First-principles data

Compound & Method & Remark & Valence offset (film less substrate) [eV] & Conduction offset (film less substrate) [eV] \\
\hline
PbS (100) with a TlBiS₂ (10-14) overlayer & r2SCAN+rVV10 with HSE06 band edges & - & -0.213 & -0.260 \\
KHoS₂ (0001) with an Ag₂BaSnSe₄ (010) overlayer & r2SCAN+rVV10 with HSE06 band edges & 4f levels left out & -0.696 & -3.00 \\
RbHoS₂ (11-20) with a Ca₄As₂O (101) overlayer, lattice match 2 & r2SCAN+rVV10 with HSE06 band edges & 4f levels left out & 1.79 & 0.497 \\
orthorhombic perovskite BaTiO₃ (010) with an Ag₂SO₄ (011) overlayer & r2SCAN+rVV10 with HSE06 band edges & - & -0.379 & -0.732 \\